According to DFT-r2SCAN, K2(HTeO3)2·H2O [P2_1] has a conventional cell volume (Z = 2) of 459.0 Å³ and a volume per atom of 15.30 Å³.
According to DFT (LDA), LaCu2 [P6/mmm] has a conventional cell volume (Z = 1) of 57.55 Å³.
According to DFT-r2SCAN, CuPdAsO6 [P-31c] has a conventional cell volume (Z = 2) of 179.1 Å³ and a volume per atom of 9.950 Å³.
At the r²SCAN+rVV10 level, CoMn2O4 [I41/a] shows a conventional cell volume of 292.9 Å³, a number of formula units Z of 4 and a volume per atom of 10.46 Å³.